Simulation summary

r2SCAN+rVV10 gives amorphous Nb73Bi27 oxide (remark: a learned potential made the glass) a specific heat capacity in the harmonic approximation at 100 K of 0.174 J g⁻¹ K⁻¹, a specific heat capacity in the harmonic approximation at 150 K of 0.251 J g⁻¹ K⁻¹, a specific heat capacity in the harmonic approximation at 200 K of 0.309 J g⁻¹ K⁻¹, a specific heat capacity in the harmonic approximation at 250 K of 0.352 J g⁻¹ K⁻¹, a specific heat capacity in the harmonic approximation at 300 K of 0.384 J g⁻¹ K⁻¹ and a specific heat capacity in the harmonic approximation at 400 K of 0.425 J g⁻¹ K⁻¹.
r2SCAN+rVV10 predicts that TeAsBr (space group P3m1, no. 156) has a conduction-band effective mass of 0.24 m_e.
r2SCAN predicts that SmRu2 (space group P63/mmc) (remark: metallic, and in good metals electrons carry most of the heat) has a Pugh's ratio B/G of 4.97, a longitudinal wave speed cL of 4.35 km s⁻¹, a shear sound velocity of 1.73 km s⁻¹, a mean sound speed of 1.96 km s⁻¹, a Debye temperature TD of 223 K and a κL,min of 0.63 W/m·K.
r2SCAN+rVV10 predicts that R-3m Bi2Te2S(0001) on I4/mmm Ca2ZnN2(001) has a work per unit area to separate the interface into two free surfaces of 0.52 J m⁻² and a smallest cross-interface atomic separation of 3.20 Å.
r2SCAN gives Ta2NbMo (space group P4/mmm, no. 123) a real part of the dielectric constant at a wavelength of 633 nm of -2.8 and an imaginary dielectric function ε2(633 nm) of 17.
r2SCAN predicts that CuWO4 (copper(II) tungstate) (space group P-1, no. 2) (600 K) has a lattice contribution to the thermal conductivity along a within one grain of size 100 nm of 2.0 W/m·K, a κL ∥ b (within one 100 nm grain) of 2.7 W/m·K and a single-grain lattice thermal conductivity κl (c axis, 100 nm grain) of 2.2 W/m·K.
r2SCAN gives Ti3Fe5 (space group P4/mmm, no. 123) an average volume per atom of 13 Å³ per atom.
r2SCAN+rVV10 predicts that CsYGeI6 (space group P312, no. 149) has a splitting of the top two valence bands of 0.41 eV.
LDA predicts that the Mg3Cu2 (211) surface (space group P4_132, no. 213) has an E_surf of 1.1 J m⁻².
r2SCAN gives KNbF6 (potassium hexafluoroniobate) (space group Fm-3m, no. 225) a lowest Γ-point phonon frequency excluding acoustic modes (imaginary reported as negative) of -28.61 cm⁻¹.
r2SCAN shifted to the HSE06 gap gives samsonite (Ag4MnSb2S6) a principal refractive index at 589 nm (15° from a) of 3.18, a refractive index nb at 589 nm of 3.23 and a principal index of refraction at λ = 589 nm with vibration direction 46° from c of 3.23.
r2SCAN predicts that RbZnBe3F9 (space group P-6c2, no. 188) has an elastic constant C11 of 85.4 GPa, an elastic constant C12 of 35.7 GPa, an elastic constant C13 of 38.8 GPa, an elastic constant C33 of 83.6 GPa and an elastic constant C44 of 23.2 GPa.